SnSe(111) (Cmcm) grown on cubic ScPtSb(110) by r2SCAN+rVV10 with HSE06 band edges -> valence band discontinuity ΔE_v (positive if higher in SnSe) -0.55 eV, conduction band discontinuity ΔE_c (positive if higher in SnSe) -0.84 eV